| formula | space group | theory | remark | result |
|---|---|---|---|---|
| cubic IrMoWTa | F-43m | MACE-MPA-0 (machine-learned potential) | - | unit cell volume (16 atoms) 256.6 Å³; volume per atom 16.04 Å³ |
| Fe3Co14Ni6B6 | R-3m | r²SCAN | - | cell volume V (hexagonal axes) 841.3 Å³; number of formula units Z 3; volume per atom 9.670 Å³ |
| NaCl-type MgTe | - | r²SCAN | doubtful: two programs disagree under PBEsol | unit cell volume 210.0 Å³; number of formula units Z 4 |
| tetragonal Bi3RhSr | I4mm | r²SCAN | - | volume of the unit cell (Z = 2) 295.9 Å³ |
| tetragonal Zr2N2O | I4/mmm | r²SCAN | doubtful: two programs disagree under PBEsol | unit cell volume 178.2 Å³; number of formula units Z 2 |
| defect chalcopyrite In2CdSe4 | - | GGA-PBEsol | - | conventional cell volume (Z = 2) 391.9 Å³ |
| trigonal NbZnF6 | P312 | GGA-PBEsol | - | unit cell volume 103.0 Å³; number of atoms in the cell 8; volume per atom 12.87 Å³ |
| tetragonal CuNaS | P4/nmm | mBEEF | - | volume of the conventional unit cell 99.42 Å³; number of formula units Z 2; volume per atom 16.57 Å³ |
| orthorhombic SnGeO4 | P21212 | r²SCAN | - | unit cell volume 125.6 Å³; number of formula units Z 2; volume per atom 10.46 Å³ |
| monoclinic NiZnK2O4 | P2/c | r²SCAN | - | volume of the unit cell (16 atoms) 190.2 Å³; volume per atom 11.89 Å³ |
| rhombohedral In7P5As2 | R3m | SevenNet-l3i5+D3(BJ) (machine-learned potential) | - | unit cell volume (hexagonal axes, 42 atoms) 1109 Å³ |
| BaPd3Zn5 | Cmcm | r2SCAN+rVV10 | - | volume of the unit cell 667.8 Å³; number of atoms in the cell 36 |
| Th2Ta5N9 | P4/mmm | r²SCAN | - | unit-cell volume (Z = 1) 208.8 Å³ |
| monoclinic Cu7MgO8 | Cm | GGA-PBEsol | - | cell volume V (32 atoms) 357.5 Å³ |
| monoclinic Al5Mo3Ti2 | C2/m | r²SCAN | - | unit-cell volume (40 atoms) 614.4 Å³ |
| Pt2Si | I4/mmm | MACE-MPA-0 (machine-learned potential) | doubtful | cell volume (6 atoms) 93.68 Å³ |
| tetragonal Pt2CoFe | P4/mmm | r²SCAN | - | cell volume V (Z = 1) 54.60 Å³ |
| tetragonal AgYOS | I-4m2 | PET-MAD-S 1.6 (machine-learned potential) | - | cell volume V (16 atoms) 287.4 Å³ |
| cubic AgLaO3 | Pm-3m | GGA-PBEsol | - | unit cell volume (Z = 1) 65.57 Å³ |
| cubic AgAuZrMg | F-43m | EAM (force field) | - | volume of the unit cell 311.8 Å³; number of atoms in the cell 16; volume per atom 19.49 Å³ |
| monoclinic Co3ZrGe3 | P21/m | r²SCAN | - | unit cell volume 208.0 Å³; number of atoms in the cell 14 |
| trigonal ScGe2SbS5 | P3m1 | rev-vdW-DF2 | - | cell volume (9 atoms) 192.2 Å³ |
| ferroelectric LiTaO3 | R3c | GGA-PBE | - | unit cell volume (hexagonal axes) 325.3 Å³; number of formula units Z 6; volume per atom 10.84 Å³ |
| orthorhombic AlInSc2N4 | Cmmm | DFT-LDA | - | cell volume 169.5 Å³; number of formula units Z 2 |
| B20 CoSi | P213 | GGA-PBEsol | - | unit-cell volume (Z = 4) 85.16 Å³ |
| monoclinic SnZrMgO4 | P21/c | r2SCAN+rVV10 | - | conventional cell volume 750.4 Å³; number of formula units Z 8 |
| trigonal AlBaGeH | P3m1 | DFT-LDA | - | unit-cell volume (4 atoms) 80.44 Å³; volume per atom 20.11 Å³ |
| Heusler LiAg2In | Fm-3m | PET-MAD-S 1.6 (machine-learned potential) | - | cell volume (Z = 4) 285.6 Å³; volume per atom 17.85 Å³ |
| trigonal PtPd3Co8Ni4 | P3m1 | GGA-PBEsol | - | unit cell volume (16 atoms) 187.2 Å³; volume per atom 11.70 Å³ |
| monoclinic InYCl6 | C2 | rev-vdW-DF2 | - | cell volume 447.4 Å³; number of formula units Z 2 |
| TbBiCl6 | C2 | r2SCAN+rVV10 | - | unit cell volume 488.6 Å³; number of formula units Z 2 |
| Rb5H3Cl2 | C2/m | PET-OMAD-S+D3(BJ) (machine-learned potential) | - | cell volume V 557.9 Å³; number of formula units Z 2 |